compound	space group	system	theory	remark	result
Ca2CuSi2	C2/m	-	DFT-r2SCAN	-	C46 6.4 GPa
hexagonal lanthanum(III) oxide	-	N–Si complex (N_{O}–Si_{La})	PBE0	N_O–Si_La(+6) may not be converged; N_O–Si_La(+5) may not be converged	ε(+6/+5) − Ev 1.64 eV